We ran r²SCAN on the lanthanum palladium silicide La2PdSi3 (#69) and found that its energy of formation is -0.98 eV per atom.
When the lanthanum zirconium oxide LaZr9O20 (#1) is calculated with r²SCAN, the hole mass (at 22° from a) is 6.5 m_e, the hole mass (at 23° from [1−11]) is 9.1 m_e and the hole mass (at 17° from [1−1−1]) is 16 m_e.
We ran r2SCAN+rVV10 on AsP3 (#6) and found that its elastic constant (C46) is 3.9 GPa.
When the strontium bismuth tin oxide SrBi2SnO6 (#146) is calculated with r²SCAN, the hole mass (in the ab plane) is 11 m_e and the hole mass (along c) is 18 m_e.
We ran r²SCAN on CrPd6Ga (P4/mmm) and found that its largest spin moment within a sphere is 3.31 μB.
When 1T-ZrS2 (P-3m1) is calculated with r²SCAN, the band edge's slope at 300 K (valence edge at a fixed lattice) is 0.06 meV/K, the band edge's zero point shift (valence edge at a fixed lattice) is 65 meV and the band edge's shift at 300 K (valence edge at a fixed lattice) is 68 meV.
When AgGaAl4 intermetallic (#166) is calculated with revTPSS, the volume is 16.4 Å³ per atom.
We ran r²SCAN on the magnesium zirconium nitride MgZr3N (#221) and found that its superconducting gap is 0.034 meV, its London penetration depth is 62 nm, its coherence length is 2100 nm, its Sommerfeld coefficient with phonon enhancement is 7.4 mJ/(K² mol of formula units), its states of both spins at Fermi level is 0.45 per eV per atom and its plasma energy is 3.7 eV.
When the (10-10) facet of zirconium copper arsenide Zr6CuAs2 (#189) (film 6.4 angstroms in thickness) is calculated with r2SCAN+SOC, the density of states within about 0.2 eV of the Fermi level is 1.385 states/eV per atom.
We ran EAM (force field) on B20 AlPd and found that its lowest optical phonon at the zone centre (negative if imaginary) is 48.30 cm⁻¹.
When the nickel ruthenium germanide Ni14RuGe (#38) is calculated with r²SCAN, the nearest neighbours (Ni–Ni) is 2.45 Å and the nearest neighbours (Ru–Ge) is 2.48 Å.
We ran MS-PBEl on LaNi2In intermetallic (#51) and found that its density of states within about 0.2 eV of the Fermi level is 0.577 states/eV per atom.
We ran r2SCAN+rVV10 with HSE06 band edges on Te vacancy in Cd4TeSe2S (I-42m) (remark: further charges may be stable) and found that its transition level above valence band (+2/0) is 0.99 eV and its transition level below conduction band (+2/0) is 0.56 eV.
We ran r2SCAN with HSE06 band edges on Mg on Y's site in YB3O6 (Ibam) (remark: further charges may be stable) and found that its transition level above valence band (0/-1) is 1.37 eV and its transition level below conduction band (0/-1) is 5.56 eV.
When MgNiP2O7 (P-1) is calculated with r2SCAN+U, the energy above hull is 34 meV/atom and the density is 3.55 g/cm³.
We ran r²SCAN on MnRh3Zn2 intermetallic (#65) and found that its states at the Fermi level per eV per atom of its element (Mn 3d) is 0.44, its states at the Fermi level per eV per atom of its element (Rh 4d) is 0.66 and its states at the Fermi level per eV per atom of its element (Zn 3d) is 0.019.
We ran r2SCAN+D4 on a neutral S vacancy (site 2 of 4) in AgPS4 (P-1) (36-atom cell) and found that its largest spin moment on one atom is 0.000 μB.
We ran r²SCAN on the lanthanum molybdenum oxide La2MoO6 (#121) (remark: signs depend on the cell's orientation) and found that its Pockels coefficient (r41) is 2.25 pm/V and its Pockels coefficient (r63) is 2.16 pm/V.
We ran r²SCAN on Sr4InSn3 intermetallic (#25) and found that its calculated band gap with spin-orbit coupling is 0.00 eV.
We ran r²SCAN on Ba4ZnCd intermetallic (#129) (superlattice, 2/2 stacking) and found that its density is 4.452 g/cm³, its mean distance to the nearest neighbour is 3.561 Å, its lattice constant a is 4.214 Å, its lattice constant c is 30.54 Å, its mean distance from Zn to its 8 nearest neighbours is 3.523 Å and its mean distance from Cd to its 8 nearest neighbours is 3.600 Å.
When Sc2Cu4Ga3Al intermetallic (#115) is calculated with r²SCAN, the unscreened plasma energy of free electrons is 5.93 eV, the least unscreened plasma energy over polarisations is 5.58 eV, the lowest plasmon is 14.37 eV, the plasmonic quality −ε1/ε2 at 633 nm is 0.36, the sunlight absorbed by an opaque piece is 36 % and the daylight through a 10 nm film is 37 %.
When H4CoO2F2 (#12) is calculated with rev-vdW-DF2, the volume is 8.3 Å³ per atom.
When the calcium gallium ruthenium oxide Ca2GaRuO6 (#14) is calculated with r²SCAN, the volume is 11.1 Å³ per atom.
When NaKPo (#129) is calculated with sX-LDA, the calculated band gap is 1.41 eV.
We ran r2SCAN+U on SnW3(PO4)6 (P1) and found that its hole mass (at 3° from a) is 21 m_e and its hole mass (at 17° from c) is 26 m_e.
When BaCa2MgCu intermetallic (#123) is calculated with r²SCAN, the calculated band gap is 0.00 eV.
When the (010) facet of barium fluoride BaF4 (#11) (top layer BaF4, then BaF4) is calculated with r²SCAN, the outer atoms move out from slab middle (Ba) is -0.17 Å.
We ran PET-MAD-S 1.6 (machine-learned potential) on an In atom occupying a Sn lattice site (In_Sn) (6-fold site) in Sn4SbP2 (#166) (1 out of 16) and found that its substitution energy is -0.24 eV.
When the manganese tantalum selenide Mn2TaSe6 (#12) is calculated with r2SCAN+rVV10, the energy of formation is -0.75 eV per atom.
We ran r2SCAN+rVV10 on the cerium gallium bromide CeGaBr (#164) and found that its energy above hull is 0.0 meV/atom, its cohesive energy is 4.37 eV/atom and its density is 5.65 g/cm³.
When the yttrium rhodium oxide Y6RhO12 (#148) (evaluated at temperature T = 600 K) is calculated with r²SCAN, the cubic forces at classical thermal displacements percent of harmonic is 21, the four phonon percent of heat carrying phonons scattering is 15 and the tunnelling percent of conductivity is 30.
We ran r2SCAN+rVV10 on Cs2GeS4 (#12) (evaluated at temperature T = 300 K) and found that its median free path (heat carriers) is 17 nm, its median speed (heat carriers) is 1.6 km/s and its median lifetime (heat carriers) is 9.5 ps.